compound, symmetry, method, result
YCuSe2, P2/m, DFT-PBEsol, lowest zone-centre optic mode frequency (negative when imaginary) 73.53 1/cm
Y2CrCoSi2C, Cm, DFT (r2SCAN), Y 4d partial density of states at the Fermi level per eV per Y atom 0.36; Cr 3d partial density of states at the Fermi level per eV per Cr atom 0.74; Co 3d partial density of states at the Fermi level per eV per Co atom 0.64; Si 3p partial density of states at the Fermi level per eV per Si atom 0.20; C 2p partial density of states at the Fermi level per eV per C atom 0.090
BaAg2NpBr8, P-1, r2SCAN+U, convex hull distance ΔE_hull 39 meV atom⁻¹; mass density 4.83 g/cm3
Mn2Pd3CuIn2, R3m, DFT (r2SCAN), magnetic moment per atom 1.10 μB/atom
Pt12FeHf3, P4/mmm, DFT (r2SCAN), DOS at E_F with SOC 0.29 per eV per atom; spin-orbit-corrected cohesive energy E_coh 6.19 eV per atom
AuPtMg4La2, Amm2, DFT (r2SCAN), Fermi-level density of states 0.50 per eV per atom
PaAc3K4S8, R-3m, r2SCAN+rVV10, DOS at E_F with SOC 0.33 per eV per atom
AgAu, I41/amd, DFT (r2SCAN), "Ag 4d PDOS per atom integrated over occupied states 9.9; silver 4d band centre (filled states only, Fermi level at zero) -4.63 eV; Au 5d PDOS per atom integrated over occupied states 9.8; gold 5d band centre (filled states only, Fermi level at zero) -4.29 eV"